formula & symmetry & theory & field gradient Vzz (Sr) [×10²¹ V/m²] & field gradient's asymmetry (Sr) & quadrupole coupling size (Sr) [MHz] & highest NQR line (Sr) [MHz] \\
\hline
SrGe$_{2}$O$_{5}$ & No. 15 & r²SCAN & 11.4 & 0.05 & 83.7 & 14.0 \\